Simulation summary

Crystal; Symmetry; Theory; Cell volume per atom [A^3/atom]
Mg2ZrPd; P4/mmm, no. 123; r2SCAN meta-GGA; 19.0